DFT results

Experimentally, AgDyTe2 (P-421m) has a density of 7.5 g/cm³ (tetragonal, AgGdTe2 type, X-ray). Calculations on AgDyTe2 (space group P-42_1m) with r2SCAN+rVV10 yield a modulus of elasticity in shear of 23.8 GPa, a Young's modulus of 61.3 GPa, a negative ratio of transverse to axial strain of 0.29, a density of 7.52 g/cm3, a bulk modulus of 48.2 GPa and a universal elastic anisotropy (AU) of 0.77.

Measurements on CaUO4 (R-3m) find a density of 7.45 g/cm³. Calculations on CaUO4 (space group R-3m) with r2SCAN yield a modulus of elasticity in shear of 66.9 GPa, a Young's modulus of 175 GPa, a negative ratio of transverse to axial strain of 0.31, a density of 7.44 g/cm3, a bulk modulus of 154 GPa and a universal elastic anisotropy (AU) of 0.83.

Calculations on IrRu2Sc3 (space group P4/mmm) with r2SCAN yield a modulus of elasticity in shear of 69.1 GPa, a Young's modulus of 181 GPa, a negative ratio of transverse to axial strain of 0.31, a density of 8.96 g/cm3, a bulk modulus of 161 GPa and a universal elastic anisotropy (AU) of 0.21.

With r2SCAN, we obtain for Ba9NZn4 (space group I4/m) a modulus of elasticity in shear of 7.4 GPa, a Young's modulus of 19.4 GPa, a negative ratio of transverse to axial strain of 0.31, a density of 4.59 g/cm3, a bulk modulus of 17.0 GPa and a universal elastic anisotropy (AU) of 2.3.

With r2SCAN, we obtain for HfMoNi6 (space group P-6m2) a modulus of elasticity in shear of 90.9 GPa, a Young's modulus of 240 GPa, a negative ratio of transverse to axial strain of 0.32, a density of 10.8 g/cm3, a bulk modulus of 225 GPa and a universal elastic anisotropy (AU) of 0.24.

With r2SCAN, we obtain for Ir2MgSn2 (space group P-3m1) a modulus of elasticity in shear of 59.6 GPa, a Young's modulus of 157 GPa, a negative ratio of transverse to axial strain of 0.31, a density of 11.4 g/cm3, a bulk modulus of 139 GPa and a universal elastic anisotropy (AU) of 0.21.

Calculations on Nb5RhTa4 (space group P4/mmm) with r2SCAN yield a modulus of elasticity in shear of 47.1 GPa, a Young's modulus of 131 GPa, a negative ratio of transverse to axial strain of 0.39, a density of 12.2 g/cm3, a bulk modulus of 198 GPa and a universal elastic anisotropy (AU) of 0.11.

With r2SCAN+rVV10, we obtain for La8GeBi3Te4 (space group R-3m) a modulus of elasticity in shear of 31.3 GPa, a Young's modulus of 79.4 GPa, a negative ratio of transverse to axial strain of 0.27, a density of 6.99 g/cm3, a bulk modulus of 56.8 GPa and a universal elastic anisotropy (AU) of 2.0.

Calculations on lithium orthotitanate (space group Cmcm) with r2SCAN+rVV10 yield a modulus of elasticity in shear of 46 GPa and a Young's modulus of 117 GPa.

Calculations on Al2SrZn2 (space group I4/mmm) with r2SCAN yield a modulus of elasticity in shear of 45.4 GPa, a Young's modulus of 110 GPa, a negative ratio of transverse to axial strain of 0.21, a density of 4.45 g/cm3, a bulk modulus of 62.6 GPa and a universal elastic anisotropy (AU) of 0.35.

Calculations on C6H8N2O6 (space group P-1) with r2SCAN+rVV10 yield a modulus of elasticity in shear of 8.3 GPa, a Young's modulus of 22.0 GPa, a negative ratio of transverse to axial strain of 0.32, a density of 1.72 g/cm3, a bulk modulus of 16.1 GPa and a universal elastic anisotropy (AU) of 12.

With r2SCAN+rVV10, we obtain for FeIn15P16 (space group I-43m) a modulus of elasticity in shear of 33 GPa and a Young's modulus of 85 GPa.

With r2SCAN, we obtain for CaPt2In7 (space group I4/mmm) a modulus of elasticity in shear of 26.4 GPa, a Young's modulus of 69.9 GPa, a negative ratio of transverse to axial strain of 0.32, a density of 8.64 g/cm3, a bulk modulus of 65.3 GPa and a universal elastic anisotropy (AU) of 0.11.

Calculations on AlFeSi (space group I4mm) with r2SCAN yield a modulus of elasticity in shear of 105 GPa and a Young's modulus of 259 GPa.

With r2SCAN, we obtain for Al12Hf35N25 (space group C2/m) a modulus of elasticity in shear of 131 GPa and a Young's modulus of 323 GPa.

With r2SCAN, we obtain for OSc2TiZn (space group P4/mmm) a modulus of elasticity in shear of 67.9 GPa, a Young's modulus of 171 GPa, a negative ratio of transverse to axial strain of 0.26, a density of 4.69 g/cm3, a bulk modulus of 117 GPa and a universal elastic anisotropy (AU) of 0.45.